DFT results

orthorhombic IrO16Ru7 (Immm) / DFT-r2SCAN / isochoric heat capacity (50 K): 31 J/(mol K) / isochoric heat capacity (100 K): 127 J/(mol K) / isochoric heat capacity (200 K): 312 J/(mol K) / isochoric heat capacity (298 K): 425 J/(mol K) / isochoric heat capacity (600 K): 545 J/(mol K) / isochoric heat capacity (1000 K): 578 J/(mol K)
RbBS2 (R-3c) / r²SCAN+rVV10 / isochoric heat capacity (50 K): 33.6 J/(mol K) / isochoric heat capacity (100 K): 52.0 J/(mol K) / isochoric heat capacity (200 K): 70.0 J/(mol K) / isochoric heat capacity (298 K): 80.0 J/(mol K) / isochoric heat capacity (600 K): 92.4 J/(mol K) / isochoric heat capacity (1000 K): 96.8 J/(mol K)
monoclinic Ca2O6ScV (P2_1/c) / DFT-r2SCAN / isochoric heat capacity (50 K): 22 J/(mol K) / isochoric heat capacity (100 K): 76 J/(mol K) / isochoric heat capacity (200 K): 156 J/(mol K) / isochoric heat capacity (298 K): 196 J/(mol K) / isochoric heat capacity (600 K): 233 J/(mol K) / isochoric heat capacity (1000 K): 243 J/(mol K)
monoclinic Ag2O4SiZn (Pc) / DFT-r2SCAN / isochoric heat capacity (50 K): 50.4 J/(mol K) / isochoric heat capacity (100 K): 85.6 J/(mol K) / isochoric heat capacity (200 K): 128.8 J/(mol K) / isochoric heat capacity (298 K): 152.8 J/(mol K) / isochoric heat capacity (600 K): 183.2 J/(mol K) / isochoric heat capacity (1000 K): 192.8 J/(mol K)
tetragonal InKTe2 (I4/mcm) / r²SCAN+rVV10 / isochoric heat capacity (50 K): 54.4 J/(mol K) / isochoric heat capacity (100 K): 82.4 J/(mol K) / isochoric heat capacity (200 K): 94.8 J/(mol K) / isochoric heat capacity (298 K): 97.6 J/(mol K) / isochoric heat capacity (600 K): 99.2 J/(mol K) / isochoric heat capacity (1000 K): 99.6 J/(mol K)
hexagonal Li2O2 (lithium peroxide) (P-6m2) / DFT-r2SCAN / isochoric heat capacity (50 K): 4.4 J/(mol K) / isochoric heat capacity (100 K): 21.6 J/(mol K) / isochoric heat capacity (200 K): 55.2 J/(mol K) / isochoric heat capacity (298 K): 72.8 J/(mol K) / isochoric heat capacity (600 K): 91.2 J/(mol K) / isochoric heat capacity (1000 K): 96.4 J/(mol K) [lab value: Li2O2 (P63/mmc): heat capacity = 70.6 J/(mol K) (298 K)]
AgHgSI (P212121) / r²SCAN+rVV10 / isochoric heat capacity (50 K): 58.0 J/(mol K) / isochoric heat capacity (100 K): 76.4 J/(mol K) / isochoric heat capacity (200 K): 90.8 J/(mol K) / isochoric heat capacity (298 K): 95.2 J/(mol K) / isochoric heat capacity (600 K): 98.4 J/(mol K) / isochoric heat capacity (1000 K): 99.2 J/(mol K)
tetragonal CdHgS2 (P-4m2) / r²SCAN+rVV10 / isochoric heat capacity (50 K): 40.0 J/(mol K) / isochoric heat capacity (100 K): 63.2 J/(mol K) / isochoric heat capacity (200 K): 86.0 J/(mol K) / isochoric heat capacity (298 K): 93.2 J/(mol K) / isochoric heat capacity (600 K): 98.0 J/(mol K) / isochoric heat capacity (1000 K): 99.2 J/(mol K)
spinel manganese ferrite (MnFe2O4) (Fd-3m) / r²SCAN+U / isochoric heat capacity (50 K): 14.0 J/(mol K) / isochoric heat capacity (100 K): 49.0 J/(mol K) / isochoric heat capacity (200 K): 107.8 J/(mol K) / isochoric heat capacity (298 K): 136.5 J/(mol K) / isochoric heat capacity (600 K): 163.8 J/(mol K) / isochoric heat capacity (1000 K): 170.1 J/(mol K) [lab value: heat capacity = 149.6 J/(mol K) (300 K)]
Ba2Sr2BiSbO (I4mm) / r²SCAN+rVV10 / isochoric heat capacity (50 K): 91.0 J/(mol K) / isochoric heat capacity (100 K): 137.2 J/(mol K) / isochoric heat capacity (200 K): 162.4 J/(mol K) / isochoric heat capacity (298 K): 168.7 J/(mol K) / isochoric heat capacity (600 K): 172.9 J/(mol K) / isochoric heat capacity (1000 K): 174.3 J/(mol K)
BaO2 (Pnma) / DFT-r2SCAN / isochoric heat capacity (50 K): 18.9 J/(mol K) / isochoric heat capacity (100 K): 41.1 J/(mol K) / isochoric heat capacity (200 K): 58.2 J/(mol K) / isochoric heat capacity (298 K): 64.2 J/(mol K) / isochoric heat capacity (600 K): 71.1 J/(mol K) / isochoric heat capacity (1000 K): 73.2 J/(mol K) [lab value: BaO2 (I4/mmm): heat capacity = 66.9 J/(mol K) (298 K)]
tetragonal Ti5Si3 (pentatitanium trisilicide) (I4/mcm) / DFT-r2SCAN / isochoric heat capacity (50 K): 17.6 J/(mol K) / isochoric heat capacity (100 K): 76.0 J/(mol K) / isochoric heat capacity (200 K): 148.0 J/(mol K) / isochoric heat capacity (298 K): 172.8 J/(mol K) / isochoric heat capacity (600 K): 192.0 J/(mol K) / isochoric heat capacity (1000 K): 196.8 J/(mol K) [lab value: Ti5Si3 (P63/mcm): heat capacity = 187 J/(mol K) (298.15 K)]
monoclinic B6Fe3Y4 (C2/m) / DFT-r2SCAN / isochoric heat capacity (50 K): 43 J/(mol K) / isochoric heat capacity (100 K): 112 J/(mol K) / isochoric heat capacity (200 K): 192 J/(mol K) / isochoric heat capacity (298 K): 240 J/(mol K) / isochoric heat capacity (600 K): 296 J/(mol K) / isochoric heat capacity (1000 K): 313 J/(mol K)
trigonal Li14N6O3P2 (P-3) / DFT-r2SCAN / isochoric heat capacity (50 K): 12 J/(mol K) / isochoric heat capacity (100 K): 85 J/(mol K) / isochoric heat capacity (200 K): 282 J/(mol K) / isochoric heat capacity (298 K): 410 J/(mol K) / isochoric heat capacity (600 K): 552 J/(mol K) / isochoric heat capacity (1000 K): 595 J/(mol K)
YScW2N6 (C2/c) / DFT-r2SCAN / isochoric heat capacity (50 K): 30 J/(mol K) / isochoric heat capacity (100 K): 79 J/(mol K) / isochoric heat capacity (200 K): 146 J/(mol K) / isochoric heat capacity (298 K): 182 J/(mol K) / isochoric heat capacity (600 K): 225 J/(mol K) / isochoric heat capacity (1000 K): 240 J/(mol K)
monoclinic lanthanum scandium borate (LaSc3(BO3)4) (C2/c) / DFT-r2SCAN / isochoric heat capacity (50 K): 40 J/(mol K) / isochoric heat capacity (100 K): 122 J/(mol K) / isochoric heat capacity (200 K): 246 J/(mol K) / isochoric heat capacity (298 K): 318 J/(mol K) / isochoric heat capacity (600 K): 424 J/(mol K) / isochoric heat capacity (1000 K): 466 J/(mol K)
triclinic Na2S2O8 (sodium persulfate) (P-1) / DFT-r2SCAN / isochoric heat capacity (50 K): 48 J/(mol K) / isochoric heat capacity (100 K): 102 J/(mol K) / isochoric heat capacity (200 K): 163 J/(mol K) / isochoric heat capacity (298 K): 200 J/(mol K) / isochoric heat capacity (600 K): 258 J/(mol K) / isochoric heat capacity (1000 K): 282 J/(mol K)
Ba3P4 (Fdd2) / r²SCAN+rVV10 / isochoric heat capacity (50 K): 61.6 J/(mol K) / isochoric heat capacity (100 K): 113.4 J/(mol K) / isochoric heat capacity (200 K): 151.2 J/(mol K) / isochoric heat capacity (298 K): 163.1 J/(mol K) / isochoric heat capacity (600 K): 171.5 J/(mol K) / isochoric heat capacity (1000 K): 173.6 J/(mol K)
rhombohedral Ni3Sn4 (R-3m) / DFT-r2SCAN / isochoric heat capacity (50 K): 58.8 J/(mol K) / isochoric heat capacity (100 K): 121.8 J/(mol K) / isochoric heat capacity (200 K): 158.2 J/(mol K) / isochoric heat capacity (298 K): 166.6 J/(mol K) / isochoric heat capacity (600 K): 172.9 J/(mol K) / isochoric heat capacity (1000 K): 173.6 J/(mol K) [lab value: Ni3Sn4 (C2/m): heat capacity = 177 J/(mol K) (298 K)]
cubic Mg6O8Sn (Fm-3m) / DFT-r2SCAN / isochoric heat capacity (50 K): 15 J/(mol K) / isochoric heat capacity (100 K): 78 J/(mol K) / isochoric heat capacity (200 K): 212 J/(mol K) / isochoric heat capacity (298 K): 280 J/(mol K) / isochoric heat capacity (600 K): 346 J/(mol K) / isochoric heat capacity (1000 K): 364 J/(mol K)
hexagonal SnBr2 (tin(II) bromide) (P6_3/m) / r²SCAN+rVV10 / isochoric heat capacity (50 K): 45.3 J/(mol K) / isochoric heat capacity (100 K): 64.5 J/(mol K) / isochoric heat capacity (200 K): 72.0 J/(mol K) / isochoric heat capacity (298 K): 73.5 J/(mol K) / isochoric heat capacity (600 K): 74.4 J/(mol K) / isochoric heat capacity (1000 K): 74.7 J/(mol K) [lab value: SnBr2 (Pnma): heat capacity = 79 J/(mol K) (298.15 K)]
tetragonal AgCuGa2Se4 (I-4) / DFT-r2SCAN / isochoric heat capacity (50 K): 74.4 J/(mol K) / isochoric heat capacity (100 K): 137.6 J/(mol K) / isochoric heat capacity (200 K): 179.2 J/(mol K) / isochoric heat capacity (298 K): 189.6 J/(mol K) / isochoric heat capacity (600 K): 196.8 J/(mol K) / isochoric heat capacity (1000 K): 198.4 J/(mol K)
monoclinic AsNi3O8V (C2/m) / r²SCAN+U / isochoric heat capacity (50 K): 22 J/(mol K) / isochoric heat capacity (100 K): 87 J/(mol K) / isochoric heat capacity (200 K): 185 J/(mol K) / isochoric heat capacity (298 K): 237 J/(mol K) / isochoric heat capacity (600 K): 295 J/(mol K) / isochoric heat capacity (1000 K): 313 J/(mol K)
triclinic Cu2O4P (P-1) / DFT-r2SCAN / isochoric heat capacity (50 K): 28.0 J/(mol K) / isochoric heat capacity (100 K): 59.5 J/(mol K) / isochoric heat capacity (200 K): 98.7 J/(mol K) / isochoric heat capacity (298 K): 122.5 J/(mol K) / isochoric heat capacity (600 K): 154.7 J/(mol K) / isochoric heat capacity (1000 K): 166.6 J/(mol K)
monoclinic Bi2Se7Sn4 (C2/m) / r²SCAN+rVV10 / isochoric heat capacity (50 K): 191 J/(mol K) / isochoric heat capacity (100 K): 277 J/(mol K) / isochoric heat capacity (200 K): 311 J/(mol K) / isochoric heat capacity (298 K): 318 J/(mol K) / isochoric heat capacity (600 K): 322 J/(mol K) / isochoric heat capacity (1000 K): 324 J/(mol K)
orthorhombic CuRbSe4Sm2 (Cmcm) / r²SCAN+rVV10 / isochoric heat capacity (50 K): 88.0 J/(mol K) / isochoric heat capacity (100 K): 153.6 J/(mol K) / isochoric heat capacity (200 K): 185.6 J/(mol K) / isochoric heat capacity (298 K): 192.8 J/(mol K) / isochoric heat capacity (600 K): 197.6 J/(mol K) / isochoric heat capacity (1000 K): 199.2 J/(mol K)
tetragonal O8PVY2 (I-4m2) / DFT-r2SCAN / isochoric heat capacity (50 K): 26 J/(mol K) / isochoric heat capacity (100 K): 88 J/(mol K) / isochoric heat capacity (200 K): 166 J/(mol K) / isochoric heat capacity (298 K): 209 J/(mol K) / isochoric heat capacity (600 K): 266 J/(mol K) / isochoric heat capacity (1000 K): 286 J/(mol K)
tetragonal InPd2Y2 (P4/mbm) / DFT-r2SCAN / isochoric heat capacity (50 K): 61.5 J/(mol K) / isochoric heat capacity (100 K): 101.0 J/(mol K) / isochoric heat capacity (200 K): 118.0 J/(mol K) / isochoric heat capacity (298 K): 121.5 J/(mol K) / isochoric heat capacity (600 K): 124.0 J/(mol K) / isochoric heat capacity (1000 K): 124.5 J/(mol K)
BaGa12O19 (P63mc) / DFT-r2SCAN / isochoric heat capacity (50 K): 67 J/(mol K) / isochoric heat capacity (100 K): 218 J/(mol K) / isochoric heat capacity (200 K): 461 J/(mol K) / isochoric heat capacity (298 K): 595 J/(mol K) / isochoric heat capacity (600 K): 736 J/(mol K) / isochoric heat capacity (1000 K): 774 J/(mol K)
orthorhombic LiO5S2Ti2Y2 (Immm) / DFT-r2SCAN / isochoric heat capacity (50 K): 31 J/(mol K) / isochoric heat capacity (100 K): 102 J/(mol K) / isochoric heat capacity (200 K): 199 J/(mol K) / isochoric heat capacity (298 K): 244 J/(mol K) / isochoric heat capacity (600 K): 283 J/(mol K) / isochoric heat capacity (1000 K): 293 J/(mol K)
monoclinic Al4MnSe8Zn (C2) / DFT-r2SCAN / isochoric heat capacity (50 K): 104 J/(mol K) / isochoric heat capacity (100 K): 200 J/(mol K) / isochoric heat capacity (200 K): 288 J/(mol K) / isochoric heat capacity (298 K): 318 J/(mol K) / isochoric heat capacity (600 K): 340 J/(mol K) / isochoric heat capacity (1000 K): 346 J/(mol K)
triclinic LiMnO5P (P-1) / r²SCAN+U / isochoric heat capacity (50 K): 12.0 J/(mol K) / isochoric heat capacity (100 K): 43.2 J/(mol K) / isochoric heat capacity (200 K): 97.6 J/(mol K) / isochoric heat capacity (298 K): 131.2 J/(mol K) / isochoric heat capacity (600 K): 174.4 J/(mol K) / isochoric heat capacity (1000 K): 189.6 J/(mol K)